Calculated properties

formula & space group & functional & result \\
\hline
LuNi4Sn & F-43m & r2SCAN & interband part of Im ε(ω) at a photon energy of 0.5 eV 77; interband part of Im ε(ω) at a photon energy of 0.75 eV 52; interband part of Im ε(ω) at a photon energy of 1 eV 35; interband part of Im ε(ω) at a photon energy of 1.25 eV 35; interband part of Im ε(ω) at a photon energy of 1.5 eV 15; interband part of Im ε(ω) at a photon energy of 2 eV 19 \\
AgCu3Co4O12 & Im-3 & r2SCAN+U & interband part of Im ε(ω) at a photon energy of 0.5 eV 3.9; interband part of Im ε(ω) at a photon energy of 0.75 eV 3.4; interband part of Im ε(ω) at a photon energy of 1 eV 4.9; interband part of Im ε(ω) at a photon energy of 1.25 eV 5.3; interband part of Im ε(ω) at a photon energy of 1.5 eV 4.8; interband part of Im ε(ω) at a photon energy of 2 eV 5.1 \\
PtAsBr & P42/mmc & r2SCAN+rVV10 & interband part of Im ε(ω) at a photon energy of 3 eV 9.1; interband part of Im ε(ω) at a photon energy of 5 eV 6.5 \\
Pu5Ru3 & I4/mcm & r2SCAN & interband part of Im ε(ω) at a photon energy of 3 eV 21; interband part of Im ε(ω) at a photon energy of 5 eV 9.6 \\
CaLaAu4Zn2 & P4/mmm & r2SCAN & interband part of Im ε(ω) at a photon energy of 3 eV 4.2; interband part of Im ε(ω) at a photon energy of 5 eV 6.2 \\
Sc2MgBi & P4/mmm & r2SCAN & interband part of Im ε(ω) at a photon energy of 3 eV 14; interband part of Im ε(ω) at a photon energy of 5 eV 7.2 \\
CoGa3 & P42/mnm & r2SCAN & interband part of Im ε(ω) at a photon energy of 0.5 eV 67; interband part of Im ε(ω) at a photon energy of 0.75 eV 29; interband part of Im ε(ω) at a photon energy of 1 eV 18; interband part of Im ε(ω) at a photon energy of 1.25 eV 11; interband part of Im ε(ω) at a photon energy of 1.5 eV 13; interband part of Im ε(ω) at a photon energy of 2 eV 16 \\
La6Al2CO & Fm-3m & r2SCAN & interband part of Im ε(ω) at a photon energy of 0.5 eV 3.4; interband part of Im ε(ω) at a photon energy of 0.75 eV 19; interband part of Im ε(ω) at a photon energy of 1 eV 21; interband part of Im ε(ω) at a photon energy of 1.25 eV 28; interband part of Im ε(ω) at a photon energy of 1.5 eV 36; interband part of Im ε(ω) at a photon energy of 2 eV 17 \\
Pd2AuBi & Fm-3m & r2SCAN & interband part of Im ε(ω) at a photon energy of 0.5 eV 33; interband part of Im ε(ω) at a photon energy of 0.75 eV 25; interband part of Im ε(ω) at a photon energy of 1 eV 22; interband part of Im ε(ω) at a photon energy of 1.25 eV 19; interband part of Im ε(ω) at a photon energy of 1.5 eV 14; interband part of Im ε(ω) at a photon energy of 2 eV 21 \\
Np2AsN2 & P-3m1 & r2SCAN & interband part of Im ε(ω) at a photon energy of 3 eV 9.2; interband part of Im ε(ω) at a photon energy of 5 eV 6.5 \\
Ca2YHfBi4 & P2/m & r2SCAN+rVV10 & interband part of Im ε(ω) at a photon energy of 0.5 eV 9.4; interband part of Im ε(ω) at a photon energy of 0.75 eV 15; interband part of Im ε(ω) at a photon energy of 1 eV 19; interband part of Im ε(ω) at a photon energy of 1.25 eV 19; interband part of Im ε(ω) at a photon energy of 1.5 eV 15; interband part of Im ε(ω) at a photon energy of 2 eV 9.6 \\
NdCuAl3 & I4mm & r2SCAN & interband part of Im ε(ω) at a photon energy of 0.5 eV 41; interband part of Im ε(ω) at a photon energy of 0.75 eV 35; interband part of Im ε(ω) at a photon energy of 1 eV 30; interband part of Im ε(ω) at a photon energy of 1.25 eV 34; interband part of Im ε(ω) at a photon energy of 1.5 eV 29; interband part of Im ε(ω) at a photon energy of 2 eV 27 \\
ScCoIrSi2 & I-4m2 & r2SCAN & interband part of Im ε(ω) at a photon energy of 3 eV 12; interband part of Im ε(ω) at a photon energy of 5 eV 8.0 \\
TiCo4Rh & F-43m & r2SCAN & interband part of Im ε(ω) at a photon energy of 0.5 eV 104; interband part of Im ε(ω) at a photon energy of 0.75 eV 102; interband part of Im ε(ω) at a photon energy of 1 eV 83; interband part of Im ε(ω) at a photon energy of 1.25 eV 48; interband part of Im ε(ω) at a photon energy of 1.5 eV 37; interband part of Im ε(ω) at a photon energy of 2 eV 25 \\
TiNiPtAl & F-43m & r2SCAN & interband part of Im ε(ω) at a photon energy of 3 eV 20; interband part of Im ε(ω) at a photon energy of 5 eV 8.4 \\
Th2IrI2 & C2/m & r2SCAN+rVV10 & interband part of Im ε(ω) at a photon energy of 3 eV 7.5; interband part of Im ε(ω) at a photon energy of 5 eV 8.9 \\